NiZrF6 in R-3 / r2SCAN+U / K$_{0}$ 13 GPa
tetragonal P1 Se3 Sn4 in I4/mmm / r2SCAN+rVV10 / K$_{0}$ 61 GPa
monoclinic Ag2 Cd1 S1 Se3 Si1 in Cm / DFT (PBEsol) / K$_{0}$ 59 GPa
half-Heusler ZrNiSn / r2SCAN meta-GGA / K$_{0}$ 131 GPa
rhombohedral La2 Ni3 Rh1 in R$\bar{3}$m / r2SCAN meta-GGA / K$_{0}$ 119 GPa
orthorhombic As1 Cd2 Cs1 Rb1 Sb1 in Amm2 / PET-OMAD-S (machine-learned potential) / K$_{0}$ 20 GPa
tetragonal Fe8 Pt1 in I4/mmm / EAM (force field) / K$_{0}$ 195 GPa
cubic Ba6 S8 Zr1 in Fm$\bar{3}$m / PET-OMAD-S+D3(BJ) (machine-learned potential) / K$_{0}$ 48 GPa
tetragonal Ga5 Hf1 Ir1 in P4/mmm / r2SCAN meta-GGA / K$_{0}$ 126 GPa
orthorhombic Ba1 Cu2 Se4 Sn1 in Ama2 / r2SCAN+rVV10 / K$_{0}$ 44 GPa
orthorhombic O7 Os1 Tb3 in Cmcm / r2SCAN meta-GGA / K$_{0}$ 157 GPa
tetragonal Pd4 Sb4 Ti2 Zr1 in I$\bar{4}$2m / r2SCAN meta-GGA / K$_{0}$ 114 GPa
rhombohedral Ag1 Co1 Cu2 in R3m / PET-OMat-S (machine-learned potential) / K$_{0}$ 132 GPa
trigonal Cd3 Hg1 S3 Se1 in P3m1 / DFT (PBEsol) / K$_{0}$ 58 GPa
YIrB in P-6m2 / r2SCAN meta-GGA / K$_{0}$ 155 GPa
ScHf2N2 in Immm / r2SCAN meta-GGA / K$_{0}$ 179 GPa
rhombohedral In3 Rh2 Ti2 in R$\bar{3}$m / r2SCAN meta-GGA / K$_{0}$ 121 GPa
tetragonal Cu12 Ge1 Zn3 in P4/mmm / r2SCAN meta-GGA / K$_{0}$ 148 GPa
Cs2MgInBr6 in Fm-3m / r2SCAN+rVV10 / K$_{0}$ 28 GPa
Fe5CoPd6 in Immm / PET-OMat-S (machine-learned potential) / K$_{0}$ 145 GPa
tetragonal Ba8 Bi5 S1 in I$\bar{4}$ / r2SCAN+rVV10 / K$_{0}$ 27 GPa
tetragonal Pt6 Sb1 Ta1 in P4/mmm / DFT (PBEsol) / K$_{0}$ 229 GPa
LuPt in Pnma / r2SCAN meta-GGA / K$_{0}$ 121 GPa
Zr2IrZn in P21/m / r2SCAN meta-GGA / K$_{0}$ 136 GPa